Computed values

Q: What does r²SCAN+rVV10 give for Y5In2Bi2 [Cmce]?
A: The net moment per formula unit is 0.95 μB.

Task: estimate the r2SCAN result for Na2FeHfS4 [#82].
Answer: total spin moment 0.00 μB/formula unit

Q: What does r2SCAN give for FeRu3Os2Al4 [#123]?
A: The total spin moment is 0.00 μB/formula unit.

Q: What does r2SCAN give for Na4LiAlSe4 [#82]?
A: The total spin moment is 0.00 μB per formula unit.

Q: What does r2SCAN give for TiNb3Be2B6 [P6/mmm]?
A: The total magnetic moment is 0.00 μB/formula unit.

Q: What does r2SCAN give for Gd2Y3Sc27O48 [#148] (remark: the magnetic order is undecided)?
A: The magnetic moment is 14.00 μB per formula unit.

Task: estimate the r2SCAN result for Sc3Zr8WN12 [#12].
Answer: total spin moment 0.00 μB per formula unit

Q: What does r²SCAN+U+rVV10 give for MgMo2O4 [#227]?
A: The magnetic moment per formula unit is 0.00 μB.

Q: What does r2SCAN give for Si2Te [Pmmn]?
A: The total spin moment per formula unit is 0.00 μB.

Task: estimate the r²SCAN+rVV10 result for MgTe [R-3m].
Answer: magnetic moment per formula unit 0.00 μB

Q: What does r2SCAN give for lithium aluminum sulfate [#1]?
A: The magnetic moment is 0.00 μB/formula unit.

Q: What does r²SCAN+U give for Li2FeIn(P2O7)2 [#1]?
A: The magnetic moment is 0.00 μB/formula unit.

Task: estimate the r2SCAN result for V5Si12 [#5].
Answer: net moment 0.00 μB/formula unit

Q: What does r2SCAN give for Y11Mg9Pd4 [#65]?
A: The net moment per formula unit is 1.05 μB.

Q: What does r2SCAN give for K4LiAlO4 [#61]?
A: The magnetic moment is 0.00 μB/formula unit.

Task: estimate the r2SCAN result for CdBeS2 [#122].
Answer: magnetic moment 0.00 μB per formula unit